Simulation summary

BaSrSnO4 (Cmcm) was studied in r2SCAN, where its Sn–O nearest-neighbor distance equals 2.05 Å, its Sr–O nearest-neighbor distance equals 2.52 Å and its Ba–O nearest-neighbor distance equals 2.53 Å.
A (110)-oriented surface of Nb3Ag2 (I4/mmm) (7.1-Å-thick slab) was studied in r²SCAN+D3(BJ), where its surface energy equals 2.2 J/m2.